Simulation summary

We ran HSE06 on the complex formed by a carbon atom occupying an oxygen lattice site and a hafnium atom occupying a zirconium lattice site in monoclinic ZrO2 (remark: C_O–Hf_Zr(+6) may not be converged; shallow levels aren't counted) and found that its highest stable charge state is 6 e.
When CaAl2Si2 (P-3m1) is calculated with r2SCAN, the TDDFT absorption depth at 30.4 nm is 47.4 nm, the TDDFT absorption depth at 58.4 nm is 194.1 nm, the TDDFT reflectance at 30.4 nm is 0.51 %, the TDDFT reflectance at 58.4 nm is 1.5 % and the optical penetration depth at 30.4 nm divided by that at 58.4 nm is 0.244.
We ran r²SCAN + spin-orbit coupling on p-type carriers in MgPtAu2O4 (P2/m, #10) (remark: The undoped crystal's own electrons and holes change the coefficient by 10 μV/K or more up to 10¹⁹ per cm³ at 300 K, up to 10¹⁹ at 600 K and up to 10²⁰ at 900 K, and the second set's often at heavier doping and lower temperature too. Those values hang on the gap, and on giving electrons and holes the same relaxation time. r2SCAN usually makes a gap too narrow. HSE06 gives these bands a gap of 0.75 eV) and found that its highest power factor normalised by the relaxation time at 300 K is 4.2 ×10¹⁰ W/(m K² s), its highest power factor normalised by the relaxation time at 600 K is 11 ×10¹⁰ W/(m K² s) and its highest power factor normalised by the relaxation time at 900 K is 26 ×10¹⁰ W/(m K² s).
When MgZnO2 (P3m1, #156) (at a temperature of 600 K) is calculated with r2SCAN, the cubic force at classical thermal amplitudes (% of harmonic) is 27, the four-phonon percentage of the total scattering rate of heat-carrying phonons is 19 and the percentage contribution of tunneling to thermal conductivity is 10.
When SrPTe3 (P21/c) is calculated with HSE06, the calculated E_g^dir is 1.96 eV, the calculated band gap with SOC is 1.77 eV and the calculated E_g^dir (with SOC) is 1.91 eV.
We ran r²SCAN with HSE06 band edges on a vacant tantalum site in monoclinic InTaO4 (remark: further charges may be stable) and found that its number of unpaired electrons in the +2 charge state is 1, its number of unpaired electrons in the 0 charge state is 1, its number of unpaired electrons in the -1 charge state is 2, its number of unpaired electrons in the -4 charge state is 1 and its number of unpaired electrons in the -5 charge state is 0.00.
When Mn3CoP4 (Pm, #6) is calculated with r²SCAN+DMFT at 600 K with a fixed double counting, the relative DMFT spectral weight of the magnetic ions at the poorer gap edge (taken as 0 for no gap or a gap set by a wide band) is 0.00 %.
We ran r²SCAN with HSE06 band edges on Ni on Zn's site in brannerite-type ZnV2O6 (C2/m) and found that its (+/0) charge transition level above the VBM is 1.08 eV, its (+/0) charge transition level below the CBM is 2.74 eV and its (0/−) charge transition level above the VBM is 3.23 eV.